Computed values

| Compound | Space group | Functional | Remark | Result |
|---|---|---|---|---|
| As2O3 | Fdd2 | r2SCAN+D4 | - | volume of the unit cell (80 atoms) 1295 Å³ |
| CsAlSiO4 | Pna2_1 | DFT-r2SCAN | - | volume of the unit cell (28 atoms) 458.9 Å³; volume per atom 16.39 Å³ |
| La4HfTi3O14 | R-3m | DFT-PBE | - | volume of the unit cell (hexagonal axes) 884.2 Å³; number of atoms in the cell 66 |
| Cu10Mn2S7 | Cc | DFT-r2SCAN | - | volume of the unit cell 1211 Å³; number of formula units Z 4 |
| Mn12BP23 | P1 | DFT-r2SCAN | - | volume of the unit cell 492.1 Å³; number of formula units Z 1 |
| TaP2 | C2/m | PET-OMAD-S (machine-learned potential) | - | volume of the unit cell (12 atoms) 186.8 Å³ |
| ZrWTe8 | P422 | DFT-PBEsol | - | volume of the unit cell (Z = 1) 286.5 Å³; volume per atom 28.65 Å³ |
| C21H12OTe2 | P2/c | rVV10 | doubtful: the cells may differ in a second way, such as a distortion that only some of them made, so their differences needn't come from the stated change | volume of the unit cell 816.0 Å³; number of atoms in the cell 72 |
| Ca2LaAgSe4 | P2/m | r2SCAN+rVV10 | - | volume of the unit cell 208.8 Å³; number of atoms in the cell 8 |
| Ga5P4Sb | Cm | MACE-MPA-0 (machine-learned potential) | - | volume of the unit cell 449.1 Å³; number of formula units Z 2; volume per atom 22.45 Å³ |
| Ni10Co5O16 | C2 | r2SCAN+U | - | volume of the unit cell 597.7 Å³; number of atoms in the cell 62 |
| Ti4ZnInN2 | P-6m2 | DFT-r2SCAN | - | volume of the unit cell (8 atoms) 109.2 Å³; volume per atom 13.65 Å³ |
| LiCaSb | P6_3mc | DFT-r2SCAN | - | volume of the unit cell 148.3 Å³; number of atoms in the cell 6 |
| Na | Im-3m | DFT-PBE | - | volume of the unit cell (2 atoms) 73.22 Å³; volume per atom 36.61 Å³ |
| ScIr2In | Fm-3m | TPSS | - | volume of the unit cell (Z = 4) 265.1 Å³ |
| Cu2InTe2 | I4/mmm | r2SCAN+rVV10 | - | volume of the unit cell (10 atoms) 233.5 Å³ |